Calculations on Ba2SrY2Cu2PtO10 (space group C2/m) with DFT-r2SCAN yield a shear modulus of 53 GPa and a Young's modulus of 139 GPa.

Calculations on CaAs2P (space group P-1) with r2SCAN+rVV10 yield a shear modulus of 29 GPa and a Young's modulus of 74 GPa.

Calculations on Rb2BaO2 (space group Pbcn) with DFT-r2SCAN yield a shear modulus of 10 GPa and a Young's modulus of 27 GPa.

Calculations on LaPd3Si (space group P4mm) with DFT-r2SCAN yield a shear modulus of 34.1 GPa, a Young's modulus of 93.6 GPa, a Poisson ratio of 0.37, a density of 8.58 g/cm³, a hydrostatic bulk modulus of 118 GPa and a universal anisotropy index of 1.1.

With DFT-r2SCAN, we obtain for Ba2AuSn (space group P4/mmm) a shear modulus of 16.8 GPa, a Young's modulus of 42.9 GPa, a Poisson ratio of 0.28, a density of 7.06 g/cm³, a hydrostatic bulk modulus of 31.6 GPa and a universal anisotropy index of 0.17.

With DFT-r2SCAN, we obtain for Sc4AgAuGa2 (space group R-3m) a shear modulus of 42.8 GPa, a Young's modulus of 111 GPa, a Poisson ratio of 0.30, a density of 6.70 g/cm³, a hydrostatic bulk modulus of 93.8 GPa and a universal anisotropy index of 0.69.

With r2SCAN+rVV10, we obtain for C2H12BI3N2 (space group P2_1/m) a shear modulus of 4.4 GPa, a Young's modulus of 11.5 GPa, a Poisson ratio of 0.32, a density of 2.81 g/cm³, a hydrostatic bulk modulus of 10.4 GPa and a universal anisotropy index of 8.3.

Calculations on SrIn (space group I4/mmm) with DFT-r2SCAN yield a shear modulus of 20.5 GPa, a Young's modulus of 50.5 GPa, a Poisson ratio of 0.23, a density of 5.10 g/cm³, a hydrostatic bulk modulus of 31.3 GPa and a universal anisotropy index of 0.26.

Calculations on Ag2MgP2S6 (space group C2/c) with r2SCAN+rVV10 yield a shear modulus of 18.3 GPa, a Young's modulus of 47.7 GPa, a Poisson ratio of 0.31, a density of 3.60 g/cm³, a hydrostatic bulk modulus of 34.3 GPa and a universal anisotropy index of 3.7.

With DFT-r2SCAN, we obtain for V4ZnAlC2 (space group P-6m2) a shear modulus of 119 GPa, a Young's modulus of 291 GPa, a Poisson ratio of 0.23, a density of 5.61 g/cm³, a hydrostatic bulk modulus of 177 GPa and a universal anisotropy index of 0.06.

Calculations on CaRhP (space group P213) with DFT-r2SCAN yield a shear modulus of 21.4 GPa, a Young's modulus of 59.9 GPa, a Poisson ratio of 0.40, a density of 4.93 g/cm³, a hydrostatic bulk modulus of 101 GPa and a universal anisotropy index of 3.7.

Calculations on ordered LaPt2In0.5Al1.5 (space group P-4m2) with DFT-r2SCAN yield a shear modulus of 15.3 GPa, a Young's modulus of 44.2 GPa, a Poisson ratio of 0.44, a density of 10.3 g/cm³, a hydrostatic bulk modulus of 119 GPa and a universal anisotropy index of 8.4.

Calculations on copper(II) selenite (space group Pbca) with DFT-r2SCAN yield a shear modulus of 32.4 GPa, a Young's modulus of 83.1 GPa, a Poisson ratio of 0.28, a density of 4.93 g/cm³, a hydrostatic bulk modulus of 52.1 GPa and a universal anisotropy index of 3.9.

With DFT-r2SCAN, we obtain for Gd2OSe2 (space group Pnma) a shear modulus of 31.4 GPa, a Young's modulus of 82.1 GPa, a Poisson ratio of 0.31, a density of 7.14 g/cm³, a hydrostatic bulk modulus of 69.8 GPa and a universal anisotropy index of 0.50.

With r2SCAN+rVV10, we obtain for Pb4SnS5 (space group I4/mmm) a shear modulus of 32 GPa and a Young's modulus of 82 GPa.

With DFT-r2SCAN, we obtain for Co10SnB3 (space group Fm-3m) a shear modulus of 82 GPa.

With DFT-r2SCAN, we obtain for NbNiGe2 (space group P4/nmm) a shear modulus of 101 GPa and a Young's modulus of 251 GPa.

Calculations on ordered CuGa0.5Al0.5S2 (space group I-42m) with DFT-r2SCAN yield a shear modulus of 38.1 GPa, a Young's modulus of 100 GPa, a Poisson ratio of 0.31, a density of 3.96 g/cm³, a hydrostatic bulk modulus of 88.3 GPa and a universal anisotropy index of 0.85.

With DFT-r2SCAN, we obtain for Sc12Ni6Au (space group Im-3) a shear modulus of 28.2 GPa, a Young's modulus of 75.9 GPa, a Poisson ratio of 0.35, a density of 5.07 g/cm³, a hydrostatic bulk modulus of 83.0 GPa and a universal anisotropy index of 0.00.

With DFT-r2SCAN, we obtain for CaZr2N3 (space group P-3m1) a shear modulus of 147 GPa and a Young's modulus of 354 GPa.

Calculations on RhCuAl2 (space group Fm-3m) with DFT-r2SCAN yield a shear modulus of 61 GPa and a Young's modulus of 165 GPa.

With DFT-r2SCAN, we obtain for Pt7Zn12 (space group Pbam) a shear modulus of 58.4 GPa, a Young's modulus of 156 GPa, a Poisson ratio of 0.34, a density of 12.8 g/cm³, a hydrostatic bulk modulus of 159 GPa and a universal anisotropy index of 0.86.

Calculations on Sr2MgAu3Al4 (space group P-4m2) with DFT-r2SCAN yield a shear modulus of 31.1 GPa, a Young's modulus of 81.6 GPa, a Poisson ratio of 0.31, a density of 6.85 g/cm³, a hydrostatic bulk modulus of 72.0 GPa and a universal anisotropy index of 0.33.

Calculations on Hf5TiC6 (space group C2/m) with DFT-r2SCAN yield a shear modulus of 191 GPa, a Young's modulus of 455 GPa, a Poisson ratio of 0.19, a density of 11.5 g/cm³, a hydrostatic bulk modulus of 245 GPa and a universal anisotropy index of 0.01.

Calculations on La4NiPt2 (space group C2/m) with DFT-r2SCAN yield a shear modulus of 15.4 GPa, a Young's modulus of 41.8 GPa, a Poisson ratio of 0.36, a density of 8.30 g/cm³, a hydrostatic bulk modulus of 48.6 GPa and a universal anisotropy index of 0.41.

With DFT-r2SCAN, we obtain for Mn2Ni5Si (space group Pbam) a shear modulus of 84.8 GPa, a Young's modulus of 221 GPa, a Poisson ratio of 0.31, a density of 7.93 g/cm³, a hydrostatic bulk modulus of 190 GPa and a universal anisotropy index of 1.0.

With DFT-r2SCAN, we obtain for Hf2CuZn3 (space group Pmm2) a shear modulus of 68.4 GPa, a Young's modulus of 174 GPa, a Poisson ratio of 0.27, a density of 10.6 g/cm³, a hydrostatic bulk modulus of 125 GPa and a universal anisotropy index of 0.35.

Calculations on LaCuZn11 (space group C2/m) with DFT-r2SCAN yield a shear modulus of 54.1 GPa, a Young's modulus of 136 GPa, a Poisson ratio of 0.25, a density of 7.61 g/cm³, a hydrostatic bulk modulus of 91.5 GPa and a universal anisotropy index of 0.26.

With r2SCAN+U, we obtain for BaTi11O20 (space group P-1) a shear modulus of 80.4 GPa, a Young's modulus of 206 GPa, a Poisson ratio of 0.28, a density of 4.53 g/cm³, a hydrostatic bulk modulus of 156 GPa and a universal anisotropy index of 0.18.

Experimentally, Ca3Si2O7 (Ima2) has a density of 2.99 g/cm³ (kilchoanite, specific gravity). Calculations on tricalcium disilicate (space group Ima2) with DFT-r2SCAN yield a shear modulus of 48.7 GPa, a Young's modulus of 124 GPa, a Poisson ratio of 0.27, a density of 3.00 g/cm³, a hydrostatic bulk modulus of 91.1 GPa and a universal anisotropy index of 0.10.

With r2SCAN+U, we obtain for BaTi2(P2O7)2 (space group C2/c) a shear modulus of 44.5 GPa, a Young's modulus of 107 GPa, a Poisson ratio of 0.21, a density of 3.53 g/cm³, a hydrostatic bulk modulus of 56.6 GPa and a universal anisotropy index of 1.2.

Calculations on ordered W0.5Mo0.5OCl2 (space group C2/m) with r2SCAN+U+rVV10 yield a shear modulus of 28 GPa and a Young's modulus of 69 GPa.